First-principles data

formula, space group, case, method, remark, surface energy σ [J/m2]
AgAl5, #164, "(10-10) slab, 7.4-Å-thick slab", EAM (force field), -, 1.0
NdNiGe3, #65, "(100) slab, spin-paired calculation", r2SCAN meta-GGA, -, 1.2
RuPS, #14, "(010) slab, PS-terminated, with 2 Ru beneath", r2SCAN meta-GGA, -, 1.4
Rh5NiIn6, #10, "(001) slab, 13.7-Å-thick slab", r2SCAN meta-GGA, -, 1.1
Mo5TeO16, #28, (201) slab, r2SCAN meta-GGA, may be polar, 0.6
Pd3B2, #167, (11-23) slab, r2SCAN meta-GGA, -, 1.4
weberite-type Na2Te2O7, -, (110) slab, r2SCAN meta-GGA, -, 1.0
BiAl3Te3, #20, (010) slab, r2SCAN+rVV10, -, 0.5
Mn3(AsO4)2, #14, "(011) slab, terminated by a half layer of O, with Mn, a half layer of O and As beneath", r2SCAN+U, -, 0.5
Y2Co7, #166, "(0001) slab, terminated by a half layer of Co, with Y beneath", r2SCAN meta-GGA, -, 1.6
PrW2Si2C, #123, (113) slab, r2SCAN meta-GGA, -, 1.8
CsRb2Hf3Ge3TaO16, #8, (010) slab, r2SCAN meta-GGA, -, 1.2
La3Lu5Pd4, #6, (001) slab, r2SCAN meta-GGA, -, 0.9
Pd5B2, #15, (100) slab, r2SCAN meta-GGA, -, 1.6
Ti3Ru2OsP3, Amm2, (131) surface, r2SCAN+rVV10, -, 2.0
cotunnite-type BaCl2, -, (010) slab, r2SCAN+rVV10, -, 0.5
Gd2IrO6, #19, "(120) slab, terminated by a half layer of O, with a half layer of O, O, IrO, O, Gd2IrO7 and Gd beneath", r2SCAN meta-GGA, -, 1.1
Zr5AlSb3, #193, (21-30) slab, r2SCAN meta-GGA, -, 1.4
Al3PAs2, C2, "(100) surface, 11.9 Å film", HSE06 hybrid DFT, -, 0.9
CsSr3Mg7Al9N16, #1, (100) slab, r2SCAN meta-GGA, may be polar, 1.2
BiGaO3, #14, "(001) slab, 7.5-Å-thick slab", r2SCAN+rVV10, -, 0.6
SrAu4Zn6, #187, (10-11) slab, r2SCAN meta-GGA, -, 0.9
Zn15Hf16OsO48, #1, (001) slab, r2SCAN meta-GGA, may be polar, 1.6
Mn3Ga4, #12, (001) slab, r2SCAN meta-GGA, -, 1.2